First-principles data

r2SCAN+rVV10 gives Rb2OsBr4Cl2 [C2/m] a distance to the next valence band of its spin of 0.41 eV.
r2SCAN+rVV10 predicts that trigonal SrMn₂Sb₂ [No. 164] has a distance to the next valence band of its spin of 0.00 eV.
r²SCAN gives monoclinic Na₃OsO₄(OH)₂ [No. 11] a distance to the next valence band of its spin of 0.00 eV.
r2SCAN+U+rVV10 gives triclinic LiTl₂VBr₆ [No. 2] a distance to the next valence band of its spin of 0.02 eV.
r2SCAN+U gives triclinic CuNiF₅ [No. 2] a distance to the next valence band of its spin of 0.40 eV.
r²SCAN gives orthorhombic RbCuCdF₆ [No. 74] a distance to the next valence band of its spin of 0.24 eV.
r²SCAN gives monoclinic CuTa₂O₆ [No. 12] a distance to the next valence band of its spin of 0.37 eV.
r2SCAN+U predicts that triclinic Li₂UMoO₆ [No. 1] has a distance to the next valence band of its spin of 0.04 eV.
r2SCAN+U+rVV10 predicts that monoclinic NH₄FePO₄·H₂O [No. 7] has a distance to the next valence band of its spin of 0.00 eV.
r2SCAN+U gives orthorhombic CaTi₂O₄ [No. 59] a distance to the next valence band of its spin of 0.00 eV.
r²SCAN gives monoclinic Y₅Nb₂O₁₂ [No. 12] a distance to the next valence band of its spin of 2.07 eV.
r2SCAN+U+rVV10 predicts that KLiFeBr5 [C2/c] has a distance to the next valence band of its spin of 0.00 eV.